According to DFT (r2SCAN), Ag$_2$Au$_2$InMgSc$_2$ (P$\bar{4}$m2, tetragonal) has a modulus of rigidity (G) of 32.6 GPa, an elastic modulus (E) of 88.3 GPa, a ν of 0.35, a calculated density of 9.27 g cm⁻³, a hydrostatic bulk modulus of 99.9 GPa and an elastic anisotropy index Aᵁ of 2.8.

According to DFT (r2SCAN), HfLaP$_2$ (R$\bar{3}$m, rhombohedral) has a modulus of rigidity (G) of 66.8 GPa, an elastic modulus (E) of 166 GPa, a ν of 0.24, a calculated density of 7.14 g cm⁻³, a hydrostatic bulk modulus of 108 GPa and an elastic anisotropy index Aᵁ of 0.97.

According to DFT (r2SCAN), Ag$_2$RhY (I4/mmm, tetragonal) has a modulus of rigidity (G) of 41.5 GPa, an elastic modulus (E) of 111 GPa, a ν of 0.34, a calculated density of 9.26 g cm⁻³, a hydrostatic bulk modulus of 111 GPa and an elastic anisotropy index Aᵁ of 1.9.

At the r²SCAN+rVV10 level, C$_{10}$H$_{10}$Na$_2$O$_8$S$_2$ (P2$_1$/c, monoclinic) shows a modulus of rigidity (G) of 9.4 GPa, an elastic modulus (E) of 22.5 GPa, a ν of 0.20, a calculated density of 1.87 g cm⁻³, a hydrostatic bulk modulus of 9.5 GPa and an elastic anisotropy index Aᵁ of 3.1.

According to DFT (r2SCAN), ordoñezite (O$_6$Sb$_2$Zn) has a modulus of rigidity (G) of 96.4 GPa, an elastic modulus (E) of 249 GPa, a ν of 0.29, a calculated density of 6.60 g cm⁻³, a hydrostatic bulk modulus of 193 GPa and an elastic anisotropy index Aᵁ of 1.2. Experimentally, it has a density of 6.64 g/cm³ (ordonezite).

At the DFT (r2SCAN) level, O$_4$S$_2$Sc$_4$Se (Pc, monoclinic) shows a modulus of rigidity (G) of 47 GPa and an elastic modulus (E) of 124 GPa.

At the r²SCAN+rVV10 level, BaP$_2$Sn$_2$ (R$\bar{3}$m, rhombohedral) shows a modulus of rigidity (G) of 34.8 GPa, an elastic modulus (E) of 84.2 GPa, a ν of 0.21, a calculated density of 5.30 g cm⁻³, a hydrostatic bulk modulus of 47.6 GPa and an elastic anisotropy index Aᵁ of 1.7.

At the DFT (r2SCAN) level, Ag$_3$BiCd$_2$O$_6$ (C2/m, monoclinic) shows a modulus of rigidity (G) of 21.2 GPa, an elastic modulus (E) of 59.4 GPa, a ν of 0.40, a calculated density of 7.52 g cm⁻³, a hydrostatic bulk modulus of 96.6 GPa and an elastic anisotropy index Aᵁ of 9.1.

At the r²SCAN+rVV10 level, AgI$_4$ (P1, triclinic) shows a modulus of rigidity (G) of 4 GPa and an elastic modulus (E) of 11 GPa.

At the DFT (r2SCAN) level, Ga$_3$Ge$_2$IrY$_3$ (P$\bar{6}$2m, hexagonal) shows a modulus of rigidity (G) of 65 GPa and an elastic modulus (E) of 159 GPa.

According to r²SCAN+rVV10, C$_6$H$_7$N$_3$ (P2$_1$/c, monoclinic) has a modulus of rigidity (G) of 4.4 GPa, an elastic modulus (E) of 11.9 GPa, a ν of 0.34, a calculated density of 1.31 g cm⁻³, a hydrostatic bulk modulus of 11.8 GPa and an elastic anisotropy index Aᵁ of 4.6.

According to r²SCAN+U+rVV10, Br$_{16}$Cl$_8$Mo$_7$Te (Cm, monoclinic) has a modulus of rigidity (G) of 6 GPa and an elastic modulus (E) of 17 GPa.

At the DFT (r2SCAN) level, O$_{12}$Sc$_4$Ti$_3$ (P1, triclinic) shows a modulus of rigidity (G) of 84.4 GPa, an elastic modulus (E) of 219 GPa, a ν of 0.30, a calculated density of 4.21 g cm⁻³, a hydrostatic bulk modulus of 179 GPa and an elastic anisotropy index Aᵁ of 0.63.

At the DFT (r2SCAN) level, Au$_2$IrLa$_4$ (C2/m, monoclinic) shows a modulus of rigidity (G) of 14.5 GPa, an elastic modulus (E) of 39.5 GPa, a ν of 0.36, a calculated density of 8.86 g cm⁻³, a hydrostatic bulk modulus of 45.6 GPa and an elastic anisotropy index Aᵁ of 0.72.

According to DFT (r2SCAN), CuMgO2 (I41/amd) has a modulus of rigidity (G) of 87.5 GPa, an elastic modulus (E) of 221 GPa, a ν of 0.26, a calculated density of 5.12 g cm⁻³, a hydrostatic bulk modulus of 139 GPa and an elastic anisotropy index Aᵁ of 0.94.

According to r²SCAN+rVV10, Ba2SrS3 (P-3m1) has a modulus of rigidity (G) of 28.9 GPa, an elastic modulus (E) of 72.4 GPa, a ν of 0.25, a calculated density of 4.12 g cm⁻³, a hydrostatic bulk modulus of 48.8 GPa and an elastic anisotropy index Aᵁ of 0.83.